Computed values

With PBE+D4, we obtain for B2AsSb (P-4m2) a mean atomic volume of 15.6 Å^3/atom.